Task: estimate the DFT (r2SCAN) result for orthorhombic Ba₄ZnIr₂O₁₀ (Cmc2₁).
Answer: energy above the convex hull 20 meV per atom, cohesive energy 5.11 eV per atom, mass density 7.47 g/cm3 and formation energy with SOC -2.051 eV per atom

Q: What does r2SCAN+U give for orthorhombic Sr₂GdCu₂GaO₇ (Ima2)?
A: The n(Ga 4s) per atom summed over filled states is 0.5, the gallium 4s band centre (filled states only, valence band top at zero) is -5.60 eV, the n(Ga 4p) per atom summed over filled states is 0.8, the gallium 4p band centre (filled states only, valence band top at zero) is -3.23 eV, the n(O 2p) per atom summed over filled states is 5.1 and the oxygen 2p band centre (filled states only, valence band top at zero) is -2.44 eV.

Task: estimate the r2SCAN+SOC result for monoclinic C₁₀H₁₆Cl₅Cu₃N₄Se₂ (C2/c).
Answer: spin-splitting energy ΔE (VB) 0.00 meV, α (VB spin splitting) 0.00 eV Å, spin-orbit-induced spin splitting in the conduction band 0.00 meV and linear spin-splitting coefficient of the conduction band 0.00 eV Å

Task: estimate the DFT (r2SCAN) result for monoclinic Tm₂Fe₂Si₂C (C2/m).
Answer: enthalpy of formation -0.64 eV per atom

Q: What does DFT (r2SCAN) give for tetragonal NiPd₆Cu (P4/mmm)?
A: The μ_0M_s is 0.26 T.

Q: What does DFT (r2SCAN) give for Ag3SF (P21/c)?
A: The valence-band hole effective mass at an angle of 9° to the reciprocal axis c* is 0.56 m0, the b-axis hole effective mass is 1.3 m0 and the m* of holes at 9° from the a-axis is 2.8 m0.

Task: estimate the DFT-PBEsol result for a (001) film of Pt2NiCu3 (about 11 Å thick (on the ordered crystal's own axes), with Ru for the outermost Cu).
Answer: magnetic moment per atom 0.31 Bohr magnetons per atom

Task: estimate the r2SCAN+rVV10 result for trigonal La₃P₂Te (P3̄m1).
Answer: light transmittance τv of a 10 nm layer 55 %, hyperbolic window width 0.26 eV and mean imaginary dielectric constant ε₂ due to interband transitions at wavelengths of 800 to 2500 nm 7.9